Within r2SCAN+rVV10, RbBaAsSe4 [P21/m] is found to have a conduction-band effective mass along b of 0.39 mₑ, an electron effective mass in a direction tilted 17 degrees from the c axis of 1.0 mₑ and a me* at 17° from the (100) plane normal of 2.1 mₑ.

A vacancy on the N sublattice in ZnMg2N2 [No. 139] was studied in r2SCAN with HSE06 band edges (remark: further charges may be stable), where its N_unpaired (q = +2) equals 1 and its N_unpaired (q = +1) equals 0.00.

Within PBEsol, V3Ru2 [P4/mmm] (+2% biaxial strain in the (110) plane) is found to have an atomic volume of 13 Å^3/atom.

BaZnBO3F [No. 174] was studied in r2SCAN, where its formation enthalpy equals -2.8 eV/atom.

Sn vacancy in Sr3SnAs4 [Pnma] (in the growth that favours it most) was studied in r2SCAN+rVV10 with HSE06 band edges (remark: further charges may be stable), where its formation energy (EF = Eg/2) equals 0.44 eV.

Within r2SCAN+rVV10, GeV4Te8 [No. 216] is found to have a Fermi-level DOS including spin-orbit effects of 1.01 per eV per atom.

Ni6AgSb [P-6m2] was studied in r2SCAN, where its density equals 9.749 g cm⁻³, its ⟨dNN⟩ equals 2.517 Å, its lattice parameter along the a axis equals 5.230 Å, its unit-cell edge length c equals 4.183 Å and its ⟨dNN⟩ (Ag site, 12-fold coordination) equals 2.619 Å.

Within r2SCAN + spin-orbit coupling, conduction-band electrons in Mo3KSe3 [No. 176] (remark: The undoped crystal's own electrons and holes change the coefficient by 10 μV/K or more up to 10²⁰ per cm³ at 300 K, up to 10²⁰ at 600 K and up to 10²¹ at 900 K, and the second set's often at heavier doping and lower temperature too. Those values hang on the overlap, and on giving electrons and holes the same relaxation time. r2SCAN can close a real gap. HSE06 gives these bands no gap) is found to have a thermopower at 300 K for a doping level of 1e+18 cm⁻³ of -2 μV K⁻¹, a thermopower at 300 K for a doping level of 1e+19 cm⁻³ of -7 μV K⁻¹ and a thermopower at 300 K for a doping level of 1e+21 cm⁻³ of -18 μV K⁻¹.

Pr2Ir2O7 [Fd-3m] was studied in r2SCAN, where its atomic volume equals 13 Å^3/atom.

A slab cut parallel to the (110) plane of InAg2Y (~10 Å thick) was studied in SCAN+rVV10, where its mean density of states in a window of roughly ±0.2 eV centred on EF equals 0.499 states/eV per atom.

Within r2SCAN, Sr2YBiO6 [Pn-3] is found to have an atomic volume of 15 Å^3/atom.

Within r2SCAN, PuPbSr2O6 [No. 14] is found to have a formation enthalpy of -2.7 eV/atom.